First-principles data

Compound	Symmetry	Method	Real part of the dielectric function at 633 nm	Optical dielectric constant (imaginary part, 633 nm)
AuPdY	I4mm, #107	r²SCAN	-0.58	8.3
Ni₁₂TaHf₃	P4/mmm, #123	r²SCAN	20	40
Zn₄AuCu₂Pt	Pmm2, #25	r²SCAN	-15	8.0
Sn₃Rh₄La₂Ca	P-4m2, #115	r²SCAN	6.7	19